We ran DFT-r2SCAN on ScTa₅C₄ [No. 12] and found that its average QTAIM charge of Sc is 1.67 e, its average QTAIM charge of Ta is 1.28 e and its average QTAIM charge of C is -2.01 e.
We ran DFT-r2SCAN on ZrRuIr₂ [No. 123] and found that its average QTAIM charge of Zr is 1.79 e, its average QTAIM charge of Ru is -0.20 e and its average QTAIM charge of Ir is -0.80 e.
We ran DFT-r2SCAN on CoIn₃ [No. 136] and found that its average QTAIM charge of Co is -0.47 e and its average QTAIM charge of In is 0.16 e.
We ran r²SCAN+rVV10 on CsKSeS [No. 156] and found that its average QTAIM charge of Cs is 0.77 e, its average QTAIM charge of K is 0.81 e, its average QTAIM charge of Se is -0.69 e and its average QTAIM charge of S is -0.90 e.
We ran r²SCAN+rVV10 on CdCl₂·H₂O [No. 63] and found that its average QTAIM charge of Cd is 1.25 e, its average QTAIM charge of O is -1.23 e, its average QTAIM charge of H is 0.63 e and its average QTAIM charge of Cl is -0.64 e.
When YCuZn₆ [No. 166] is calculated with DFT-r2SCAN, the average QTAIM charge of Y is 1.64 e, the average QTAIM charge of Cu is -0.28 e and the average QTAIM charge of Zn is -0.23 e.
We ran r²SCAN+rVV10 on Lu₆MoSb₂ [No. 189] and found that its average QTAIM charge of Lu is 1.23 e, its average QTAIM charge of Mo is -3.34 e and its average QTAIM charge of Sb is -2.03 e.
We ran DFT-r2SCAN on BaMgZn₂F₈ [No. 2] and found that its average QTAIM charge of Ba is 1.75 e, its average QTAIM charge of Mg is 1.80 e, its average QTAIM charge of Zn is 1.49 e and its average QTAIM charge of F is -0.82 e.
We ran DFT-r2SCAN on ZrRh [Cmcm] and found that its average QTAIM charge of Zr is 1.63 e and its average QTAIM charge of Rh is -1.63 e.
When NdOs2 [P63/mmc] is calculated with DFT-r2SCAN, the average QTAIM charge of Nd is 1.48 e and the average QTAIM charge of Os is -0.74 e.
We ran DFT-r2SCAN on shandite-type Co₃In₂S₂ and found that its average QTAIM charge of Co is 0.11 e, its average QTAIM charge of In is 0.63 e and its average QTAIM charge of S is -0.80 e.
We ran r²SCAN+rVV10 on C16H12HgN6O4 [P-1] and found that its average QTAIM charge of Hg is 0.94 e, its average QTAIM charge of C is 0.26 e, its average QTAIM charge of O is -0.59 e, its average QTAIM charge of N is -0.67 e and its average QTAIM charge of H is 0.10 e.
When C₁₂H₁₀Cl₂N₆S₂Zn [No. 15] is calculated with r²SCAN+rVV10, the average QTAIM charge of Zn is 1.18 e, the average QTAIM charge of C is 0.23 e, the average QTAIM charge of N is -1.30 e, the average QTAIM charge of H is 0.24 e, the average QTAIM charge of S is 1.48 e and the average QTAIM charge of Cl is -0.69 e.
When BaGaGeH [No. 156] is calculated with DFT-r2SCAN, the average QTAIM charge of Ba is 1.31 e, the average QTAIM charge of Ga is 0.27 e, the average QTAIM charge of Ge is -1.00 e and the average QTAIM charge of H is -0.58 e.
When LaGe₃ [No. 194] is calculated with DFT-r2SCAN, the average QTAIM charge of La is 1.49 e and the average QTAIM charge of Ge is -0.50 e.
We ran r²SCAN+rVV10 on Ba₂Sn₂Sb₃ [No. 12] and found that its average QTAIM charge of Ba is 1.30 e, its average QTAIM charge of Sn is 0.06 e and its average QTAIM charge of Sb is -0.91 e.